With r²SCAN+rVV10, we obtain for BaSrNI (space group R-3m) a mean phonon frequency (Ba) of 91 cm-1, a mean phonon frequency (Sr) of 118 cm-1, a mean phonon frequency (N) of 264 cm-1 and a mean phonon frequency (I) of 78 cm-1. Calculations on Y6PtO12 (space group R-3) with r²SCAN yield a mean phonon frequency (Y) of 183 cm-1, a mean phonon frequency (Pt) of 196 cm-1 and a mean phonon frequency (O) of 403 cm-1. With r²SCAN+U, we obtain for Sr2TaVO6 (space group I4/m) a mean phonon frequency (Sr) of 128 cm-1, a mean phonon frequency (Ta) of 188 cm-1, a mean phonon frequency (V) of 312 cm-1 and a mean phonon frequency (O) of 417 cm-1. Calculations on LaMgPd (space group P-62m) with r²SCAN yield a mean phonon frequency (La) of 85 cm-1, a mean phonon frequency (Mg) of 205 cm-1 and a mean phonon frequency (Pd) of 80 cm-1.